{"formula": "tetragonal AlGa2Fe3", "sg": "P4/mmm, No. 123", "xc": "PET-OMat-S (machine-learned potential)", "elastic stiffness constant C44 [GPa]": 105.7, "Poisson's ratio (Voigt–Reuss–Hill average)": 0.327, "vL (polycrystal) [km s⁻¹]": 5.676, "transverse wave speed cT in a polycrystalline solid [km s⁻¹]": 2.880, "Debye characteristic temperature from elastic data [K]": 419.3}
{"formula": "La5Rh2Ag", "sg": "I4/mcm", "xc": "DFT (r2SCAN)", "magnetic moment per atom [μ_B/atom]": 0.14}
{"formula": "orthorhombic Pt6NiCo5", "sg": "Immm, No. 71", "xc": "DFT (r2SCAN)", "density of states at the Fermi level with spin-orbit coupling [per eV per atom]": 0.72, "cohesive energy with SOC [eV atom⁻¹]": 5.01}
{"formula": "ZrNiPt2", "sg": "P4/mmm", "xc": "DFT (r2SCAN)", "ρλ along the worst axis [×10⁻¹⁶ Ω m²]": 55.6}
{"formula": "monoclinic C4H12AgNS5", "sg": "Cc, No. 9", "xc": "r2SCAN and r2SCAN+rVV10", "highest LO frequency of the IR-active modes [cm⁻¹]": 3151}
{"formula": "rhombohedral scandium aluminate", "sg": "R-3, No. 148", "xc": "hybrid DFT (HSE06)", "calculated Eg^dir [eV]": 6.47}
{"formula": "tetragonal Pt4Ir3Mo", "sg": "I4/mmm, No. 139", "case": "constrained to the MoCo3Pt4 lattice", "xc": "vdW-DF", "mean density of states in a window of roughly ±0.2 eV centred on EF [states/eV per atom]": 1.095}
{"formula": "tetragonal In5Sc4Ba", "sg": "P4/mmm, No. 123", "xc": "DFT (r2SCAN)", "ε2^inter(0.5 eV)": 39, "ε2^inter(0.75 eV)": 39, "ε2^inter(1 eV)": 41, "ε2^inter(1.25 eV)": 31, "ε2^inter(1.5 eV)": 24, "ε2^inter(2 eV)": 18}
{"formula": "monoclinic Ba2CuAs2O8", "sg": "C2/m, No. 12", "case": "temperature: 600 K", "xc": "DFT (r2SCAN)", "median mean free path (MFP) of heat-conducting phonons [nm]": 5.7, "median group velocity of heat-carrying phonons [km s⁻¹]": 2.2, "κ-weighted median phonon relaxation time [ps]": 2.4}
{"formula": "tetragonal MnVC", "sg": "P4/nmm, No. 129", "case": "double counting: fixed, bands: pbesol, kelvin: 600", "xc": "PBEsol+DMFT at 600 K with a fixed double counting", "DMFT magnetic-ion character of the band-edge states (lesser of the two edge values, 0 if there is no gap or a broad band defines it) [%]": 0.00}
{"formula": "orthorhombic platinum silicide", "sg": "Pnma, No. 62", "case": "under uniaxial strain of -2% in the [001] direction", "xc": "DFT (r2SCAN)", "wavenumber of the lowest-lying optical phonon at the Brillouin zone centre (negative if imaginary) [cm⁻¹]": -34.69}
{"formula": "P-31m SrSb2O6(10-12) contacted by Pm-3m HfRu(100)", "xc": "r2SCAN+rVV10 with HSE06 band edges", "remark": "this method failed a lab check: a barrier's change between two metals on one substrate", "Schottky barrier Φn [eV]": 0.18, "Schottky barrier Φp [eV]": 4.67}
{"formula": "orthorhombic Bi2InAuCuAg", "sg": "Pmm2, No. 25", "case": "SL with (m, n) = (1, 1)", "xc": "PET-OMat-S (machine-learned potential)", "Voigt–Reuss–Hill shear modulus [GPa]": 13.21, "Hill-averaged Young's modulus [GPa]": 36.90, "largest normal-mode wavenumber at the simulation cell's Brillouin-zone center [cm⁻¹]": 135.8, "Poisson's ratio (Voigt–Reuss–Hill average)": 0.397, "vL (polycrystal) [km s⁻¹]": 2.756, "transverse wave speed cT in a polycrystalline solid [km s⁻¹]": 1.140}
{"formula": "ErHPo", "sg": "P-6m2", "xc": "DFT (r2SCAN)", "density [g/cm³]": 10.38, "formation energy ΔEcp relative to the most competing phases [meV atom⁻¹]": -8}
{"formula": "PrPtPb", "sg": "F-43m", "xc": "DFT (r2SCAN)", "remark": "4f moments left out; the magnetic order is undecided", "largest atomic magnetic moment [μ_B]": 0.09, "μ0M [T]": 0.08, "magnitude of the spin polarisation of the Fermi-level density of states [%]": 58, "energy of the lowest non-ferromagnetic order relative to the ferromagnetic state [meV per magnetic atom]": 4}
{"formula": "CaPdO3", "sg": "R-3", "xc": "DFT (r2SCAN)", "ab-plane hole mass [mₑ]": 3.9, "hole effective mass along [001] [mₑ]": 8.6}
{"formula": "Fm-3m MgO(100)/P-4m2 CdZnTe2(001) [zincblende (100)] junction", "xc": "r2SCAN+rVV10", "work of separation (WoS) [J/m^2]": 0.417, "smallest cross-interface atomic separation [Å]": 1.99, "interfacial dipole [eV]": -1.15}
{"formula": "Nb4ZnSi", "sg": "P4/mcc", "xc": "DFT (r2SCAN)", "bulk modulus [GPa]": 185}
{"formula": "tetragonal Cu8Pt", "sg": "I4/mmm, No. 139", "xc": "EAM (force field)", "elastic stiffness constant C44 [GPa]": 86.92, "Poisson's ratio (Voigt–Reuss–Hill average)": 0.310, "vL (polycrystal) [km s⁻¹]": 4.294, "transverse wave speed cT in a polycrystalline solid [km s⁻¹]": 2.253, "Debye characteristic temperature from elastic data [K]": 330.7}
{"formula": "tetragonal Zn3AgCa", "sg": "I4mm, No. 107", "xc": "DFT (r2SCAN)", "g(EF) [per eV per atom]": 0.49}
{"formula": "rhombohedral strontium digermanide", "sg": "R-3m, No. 166", "xc": "DFT (r2SCAN)", "partial DOS of Sr 4d states at EF per eV and Sr atom": 0.23, "partial DOS of Ge 4s states at EF per eV and Ge atom": 0.012, "partial DOS of Ge 4p states at EF per eV and Ge atom": 0.048}
{"formula": "monoclinic C9H15GdO12", "sg": "Cc, No. 9", "xc": "r2SCAN+rVV10", "stiffness matrix element C11 [GPa]": 52.8, "stiffness matrix element C12 [GPa]": 28.2, "stiffness matrix element C13 [GPa]": 45.4, "stiffness matrix element C22 [GPa]": 118, "stiffness matrix element C23 [GPa]": 39.1, "stiffness matrix element C33 [GPa]": 80.6}
{"formula": "monoclinic CaRbGeBr5", "sg": "C2/c, No. 15", "xc": "r2SCAN+rVV10", "electric field gradient Vzz at Rb [×10²¹ V/m²]": 3.05, "quadrupole asymmetry parameter for rubidium": 0.26, "magnitude of the Rb quadrupole coupling constant [MHz]": 9.85, "Rb NQR frequency ν_NQR (highest line) [MHz]": 4.98, "electric field gradient Vzz at Ca [×10²¹ V/m²]": 2.08, "quadrupole asymmetry parameter for calcium": 0.30}
{"formula": "Hf4AuC2Bi", "sg": "P-6m2", "xc": "DFT (r2SCAN)", "density of states at the Fermi level with spin-orbit coupling [per eV per atom]": 0.52}
{"formula": "orthorhombic PtCd2O4", "sg": "Cmmm, No. 65", "xc": "DFT-PBEsol", "E_f [eV atom⁻¹]": -0.92}
{"formula": "orthorhombic zinc metagermanate", "sg": "Pnma, No. 62", "xc": "DFT (r2SCAN)", "constant-volume specific heat capacity at 298 K [J g⁻¹ K⁻¹]": 0.501}
{"formula": "gratonite Pb9As4S15", "xc": "r2SCAN+rVV10", "stiffness matrix element C11 [GPa]": 63.7, "stiffness matrix element C12 [GPa]": 23.8, "stiffness matrix element C13 [GPa]": 25.2, "stiffness matrix element C33 [GPa]": 45.5, "stiffness matrix element C44 [GPa]": 18.1, "stiffness matrix element C14 [GPa]": -6.4}
{"formula": "Mg0.938Cr0.062O", "sg": "Fm-3m", "case": "random alloy", "xc": "DFT (r2SCAN)", "mean atomic volume [A^3/atom]": 9.4}
{"formula": "Pmc21 ScAlN2(010) [wurtzite (10-10)]/P3221 SiO2(10-11) junction, lattice match 4", "xc": "r2SCAN+rVV10", "smallest cross-interface atomic separation [Å]": 1.71}
{"formula": "monoclinic IrPtSe4", "sg": "P2/m, No. 10", "xc": "r2SCAN+rVV10", "ε2^inter(3 eV)": 14, "ε2^inter(5 eV)": 5.9}
{"formula": "monoclinic Mg2Ba2Sb3", "sg": "C2/m, No. 12", "xc": "r2SCAN + spin-orbit coupling", "remark": "The undoped crystal's own electrons and holes change the coefficient by 10 μV/K or more up to 10¹⁸ per cm³ at 600 K and up to 10¹⁹ at 900 K, and the second set's often at heavier doping and lower temperature too. Those values hang on the gap, and on giving electrons and holes the same relaxation time. r2SCAN usually makes a gap too narrow. HSE06 gives these bands a gap of 0.68 eV", "electrical conductivity per relaxation time σ/τ of the undoped material in its most conductive direction at room temperature [×10¹⁸ per Ω m s]": 0.00072, "electrical conductivity per relaxation time σ/τ of the undoped material in its most conductive direction at 600 K [×10¹⁸ per Ω m s]": 0.16, "electrical conductivity per relaxation time σ/τ of the undoped material in its most conductive direction at 900 K [×10¹⁸ per Ω m s]": 1.1, "second-highest principal conductivity over scattering time at room temperature without doping [×10¹⁸ per Ω m s]": 0.00037, "second-highest principal conductivity over scattering time at 600 K without doping [×10¹⁸ per Ω m s]": 0.074, "second-highest principal conductivity over scattering time at 900 K without doping [×10¹⁸ per Ω m s]": 0.46}
{"formula": "Ag2CuSnSe4", "sg": "I-4", "xc": "r2SCAN+rVV10", "remark": "metallic, and in good metals electrons carry most of the heat", "ratio of bulk modulus to shear modulus": 5.00, "longitudinal sound velocity [km s⁻¹]": 3.58, "shear sound velocity [km s⁻¹]": 1.42, "average sound velocity [km s⁻¹]": 1.61, "characteristic Debye temperature Θ [K]": 164, "minimal lattice thermal conductivity (k_min) [W/(m K)]": 0.42}